Calculated properties

## rhombohedral MgGeTe$_2$ [R$\bar{3}$m]
r2SCAN results
unit cell volume (hexagonal axes, 12 atoms): 321.4 Å³

## rhombohedral In$_2$PAs [R$\bar{3}$m]
PET-OMat-S (machine-learned potential) results
unit cell volume (hexagonal axes): 269.6 Å³
number of formula units Z: 3

## BaB2O4 [R3c]
HSE06 results
unit cell volume (hexagonal axes, Z = 18): 1765 Å³
volume per atom: 14.01 Å³

## orthorhombic Ga$_2$In$_3$Sr$_3$ [Cmcm]
r2SCAN results
unit cell volume: 922.2 Å³
number of atoms in the cell: 32

## monoclinic ordered Si$_{0.375}$Ge$_{0.625}$ [Cm]
PBEsol results
unit cell volume (16 atoms): 363.2 Å³

## cubic Mo$_3$LaB$_3$ [Pm$\bar{3}$n]
r2SCAN results
unit cell volume (Z = 2): 219.2 Å³

## tetragonal SnIr$_4$B$_4$ [P4$_2$/n]
r2SCAN results
unit cell volume (18 atoms): 231.3 Å³

## tetragonal Al$_2$IrCo [I4/mmm]
revTPSS results
unit cell volume: 199.2 Å³
number of formula units Z: 4

## La3CuAl2O9 [P-3c1]
r2SCAN results
unit cell volume: 335.1 Å³
number of formula units Z: 2

## monoclinic Mn$_5$MoC$_3$ [Cm]
r2SCAN results
unit cell volume (Z = 2): 192.6 Å³

## MgCd2Hg2Se5 [I-4m2]
optB86b-vdW results
unit cell volume: 576.8 Å³
number of formula units Z: 2
volume per atom: 28.84 Å³

## monoclinic AgCsTe$_2$ [C2/m]
r²SCAN+rVV10 results
unit cell volume (Z = 4): 583.5 Å³
volume per atom: 36.47 Å³

## orthorhombic IrRe [Pmma]
r2SCAN results
unit cell volume (Z = 2): 57.16 Å³

## tetragonal Ca$_2$Sr$_2$Sb$_2$Se [I4/mmm]
r2SCAN results
unit cell volume (14 atoms): 489.9 Å³

## trigonal Cd₂EuP₂ [P3̄m1]
r²SCAN0 results
unit cell volume (Z = 1): 117.2 Å³
volume per atom: 23.43 Å³

## orthorhombic Zn$_3$HgSeTe$_3$ [Amm2]
r²SCAN+D4 results
unit cell volume: 453.9 Å³
number of formula units Z: 2

## monoclinic CrMg$_3$Br$_8$ [C2/m]
r²SCAN+U+rVV10 results
unit cell volume: 635.3 Å³
number of atoms in the cell: 24

## Mn2Ru4N [P-3m1]
r2SCAN results
unit cell volume: 85.05 Å³
number of atoms in the cell: 7

## tetragonal LaFr$_3$F$_6$ [I4/m]
PBEsol results
unit cell volume: 519.7 Å³
number of atoms in the cell: 20

## LaAg2Si2 [Fmmm]
SevenNet-0 (machine-learned potential) results
unit cell volume: 399.0 Å³
number of formula units Z: 4

## cubic BiHf$_3$ [Pm$\bar{3}$n]
r²SCAN+rVV10 results
unit cell volume (Z = 2): 176.5 Å³

## orthorhombic Cr$_7$C$_5$ [Pnma]
PBEsol results
unit cell volume: 406.6 Å³
number of atoms in the cell: 48
volume per atom: 8.470 Å³

## monoclinic W$_8$Nb$_2$TiCsSi$_{22}$N$_{44}$ [Pm]
r2SCAN results
unit cell volume (Z = 1): 1048 Å³

## bcc Nb
PBE results
unit cell volume (2 atoms): 36.16 Å³

## Cs2NaBiCl6 [Fm-3m]
B3LYP results
unit cell volume (40 atoms): 1379 Å³

## NbNiSi [Imma]
r2SCAN results
unit cell volume (Z = 4): 155.7 Å³

## tetragonal MgCu$_2$SiS$_4$ [I$\bar{4}$2m]
r²SCAN+rVV10 results
unit cell volume (Z = 2): 294.2 Å³

## tetragonal Au$_4$CsSe$_3$ [P4/mmm]
LDA results
unit cell volume: 185.4 Å³
number of atoms in the cell: 8

## triclinic Zn$_5$TeS$_2$Se$_2$ [P1]
optPBE-vdW results
unit cell volume: 235.4 Å³
number of formula units Z: 1

## tetragonal SnPd$_3$Mg$_3$Sb$_2$ [I$\bar{4}$m2]
r2SCAN results
unit cell volume (Z = 2): 374.4 Å³

## orthorhombic Bi$_2$S$_2$Se [Immm]
PBEsol results
unit cell volume (Z = 2): 294.1 Å³

## triclinic Te$_{17}$Se$_{12}$ [P1]
r²SCAN+rVV10 results
unit cell volume (Z = 1): 1006 Å³